Compound, Symmetry, Theory, Unit-cell volume (Z = 2) [Å³]
monoclinic Nb1 Pt1 Ta1 Te6, Cm, BEEF-vdW, 522.2